Calculated properties

Task: estimate the r²SCAN+rVV10 result for WC(10-10) covered by orthorhombic SrZrO3(010) (remark: it rests on a soft mode; this method missed its lab check).
Answer: static ε_zz of the film (z along the normal) 34.5